DFT results

Q: What does r²SCAN+U give for Ag₂FeInO₄ (space group P-3m1, no. 164)?
A: The Curie Weiss temperature is -107 K.

Task: estimate the r²SCAN+rVV10 result for TiSnO₃ (space group R-3, no. 148).
Answer: exfoliation energy 15.7 meV/Å², exfoliation energy 35 meV/atom and layer ionisation energy 5.76 eV

Task: estimate the AMSET without the carriers' screening of phonons (r²SCAN's bands fitted to HSE06's, with spin-orbit coupling) result for 1T-stannic selenide (space group P-3m1, no. 164) (temperature: 600, bands: hse06, carriers: electrons, doping: 19).
Answer: Seebeck coefficient with 10¹⁹ electrons per cm³ at 600 K by AMSET -381 μV/K, peak power factor with electrons at 600 K by AMSET 24.8 μW/(cm K²), peak power factor with electrons at 600 K by AMSET along the best axis 28.9 μW/(cm K²), ratio of the best axis's peak power factor with electrons at 600 K by AMSET to the worst axis's at that doping 1.8 and peak figure of merit with electrons at 600 K for an assumed lattice 0.89

Q: What does DFT (r2SCAN) give for LuYSi2O7 (space group C2)?
A: The electron mass (at 9° from [10−1]) is 0.50 m_e, the electron mass (at 12° from [101]) is 0.54 m_e and the electron mass (along b) is 0.57 m_e.